{"compound": "VRh5", "space_group": "Cmmm", "method": "r2SCAN meta-GGA", "shear modulus μ [GPa]": 157, "modulus of elasticity in tension [GPa]": 396, "Poisson's ratio (μ)": 0.26, "ρ_calc [g/cm3]": 11.6, "inverse volume compressibility [GPa]": 276, "Ranganathan–Ostoja-Starzewski anisotropy index": 0.41}
{"compound": "BaAgSeF", "space_group": "P4/nmm", "method": "r2SCAN meta-GGA", "shear modulus μ [GPa]": 24.1, "modulus of elasticity in tension [GPa]": 62.8, "Poisson's ratio (μ)": 0.30, "ρ_calc [g/cm3]": 6.33, "inverse volume compressibility [GPa]": 52.1, "Ranganathan–Ostoja-Starzewski anisotropy index": 0.63}
{"compound": "YPS4", "space_group": "No. 14", "method": "r2SCAN+rVV10", "shear modulus μ [GPa]": 12.3, "modulus of elasticity in tension [GPa]": 31.6, "Poisson's ratio (μ)": 0.28, "ρ_calc [g/cm3]": 2.90, "inverse volume compressibility [GPa]": 21.2, "Ranganathan–Ostoja-Starzewski anisotropy index": 3.1}
{"compound": "GaAgPt2Sc4", "space_group": "No. 166", "method": "r2SCAN meta-GGA", "shear modulus μ [GPa]": 42.8, "modulus of elasticity in tension [GPa]": 115, "Poisson's ratio (μ)": 0.34, "ρ_calc [g/cm3]": 8.43, "inverse volume compressibility [GPa]": 119, "Ranganathan–Ostoja-Starzewski anisotropy index": 0.44}